Calculated properties

Formula, Symmetry, Theory, "Size of the spin moment μS per iron atom with spin-orbit interaction, neglecting 4f moments [Bohr magnetons]", net non-4f spin moment including spin–orbit interaction [μB per formula unit]
Tm6FeSb2, P-62m, r²SCAN+rVV10, 2.40, 0.71